formula & space group & theory & result \\
\hline
Bi4Se5 & P21/m, No. 11 & r2SCAN+rVV10 & cell volume V (36 atoms) 1066 Å³ \\
MoWTaP3 & P3m1, No. 156 & LDA & cell volume V 86.16 Å³; number of formula units Z 1 \\
RuNaO2F2 & P21/c, No. 14 & r2SCAN & cell volume V (Z = 4) 294.2 Å³ \\
Nb7Zr & P4/mmm, No. 123 & r2SCAN & cell volume V 149.3 Å³; number of atoms in the cell 8 \\
NiCoF4 & Cmmm, No. 65 & SevenNet-0 (machine-learned potential) & cell volume V (Z = 2) 141.2 Å³; volume per atom 11.76 Å³ \\
NaI3O8 & P-421m & r2SCAN & cell volume V (Z = 2) 410.4 Å³ \\
NiCu6 & P-1 & HSE06 & cell volume V (7 atoms) 81.97 Å³ \\
ordered CsSrP0.5As0.5 & P4mm, No. 99 & rMS-RPBEl & cell volume V (6 atoms) 256.1 Å³; volume per atom 42.69 Å³ \\